Simulation summary

tetragonal GaZnBa2 (P4/mmm, #123); PBEsol; volume of the conventional unit cell (4 atoms): 127.1 Å³
orthorhombic PbTl5TmSr (Immm, #71); r²SCAN; volume of the unit cell: 449.4 Å³; number of formula units Z: 2; volume per atom: 28.09 Å³
triclinic VS3 (P-1, #2); rVV10; unit-cell volume (8 atoms): 147.1 Å³
rhombohedral NbTaLiNaO6 (R3, #146); PBE; unit cell volume (hexagonal axes): 350.7 Å³; number of formula units Z: 3
rhombohedral AuCoFe3Ti (R3m, #160); PBEsol (remark: doubtful); unit cell volume (hexagonal axes, Z = 3): 222.8 Å³
orthorhombic Al4Cu2Co3Nb3 (C222, #21); PBEsol; cell volume V (24 atoms): 333.7 Å³
tetragonal AlCo2Si (P4/mmm, #123); PET-OMat-S (machine-learned potential); volume of the conventional unit cell: 44.41 Å³; number of atoms in the cell: 4
tetragonal Ru3WTi4 (P4/mmm, #123); OFR2; volume of the conventional unit cell (8 atoms): 116.9 Å³